Computed values

Crystal, Space group, System, Method, Remark, Result
TlBe2VF8, R-3, -, r²SCAN+U, -, "electrons per atom (filled shells, F 2p) 5.6; band centre from the valence band top (filled shells, F 2p) -4.43 eV"
Al2S4Zn, "Pm, no. 6", -, r²SCAN shifted to the HSE06 gap, -, refractive index at long wavelengths 2.20; electronic permittivity 4.84; refractive index at 589 nm 2.27; birefringence at long wavelengths 0.063; birefringence at 589 nm 0.074; Abbe number 23
Ca6Ga2NF, Fm-3m, -, r²SCAN, -, "electrons per atom (filled shells, F 2p) 5.8; band centre from the Fermi level (filled shells, F 2p) -8.40 eV"
C3H7MgNO7, P212121, -, r²SCAN+rVV10, -, quadrupole coupling size (Mg) 1.99 MHz; highest NQR line (Mg) 0.566 MHz
B2FeO4, "P-1, no. 2", -, r²SCAN+U, -, bulk modulus 177 GPa
MoCr2Pt8, C2/m, -, r²SCAN, -, "sizes of spin moments (with spin-orbit coupling, Cr) 3.04 μB"
MoO3, Pna21, "O vacancy, site 4a at 0.25 0.77 0.54, in the growth that favours it most", r²SCAN with HSE06 band edges, further charges may be stable, formation energy with Fermi level in mid gap -0.92 eV
SrPd3In2, P63/mmc, -, r²SCAN, -, resistivity times mean free path along worst axis 21.3 ×10⁻¹⁶ Ω m²
S2TlY, "R-3m, no. 166", -, r²SCAN+rVV10, -, volume 26 Å³ per atom
Cd2Hg3Te5, "R-3m, no. 166", -, r²SCAN, -, lattice constant a 4.300 Å; lattice constant c 53.12 Å; density 8.577 g/cm³; mean distance to the nearest neighbour 3.037 Å
GeS2, "Fdd2, no. 43", "(100) face, 9.2 Å film", r²SCAN, -, mean distance to the nearest neighbour 2.172 Å; distance between the film's outermost nuclei 8.741 Å; shortest distance between two atoms 2.063 Å
FeIn3Sc12, "Cmmm, no. 65", -, r²SCAN, -, volume 23 Å³ per atom
In5Sc6Zn, "Cmmm, no. 65", -, r²SCAN, -, "electrons per atom (filled shells, In 5p) 2.6; band centre from the Fermi level (filled shells, In 5p) -2.49 eV"
AlGaN2(000-1) with a NbN overlayer, -, -, r²SCAN with HSE06 band edges, this method failed its lab check, electron barrier 1.89 eV; hole barrier 2.29 eV
Mg2NiO3, "P-3m1, no. 164", -, r²SCAN+U, -, formation energy -2.4 eV per atom
C10H8FNO2S, "P-1, no. 2", -, r²SCAN+rVV10, -, mean Bader basin volume (C) 10.2 Å³; mean Bader basin volume (H) 6.2 Å³; mean Bader basin volume (O) 18.2 Å³; mean Bader basin volume (N) 22.1 Å³; mean Bader basin volume (S) 6.7 Å³; mean Bader basin volume (F) 14.2 Å³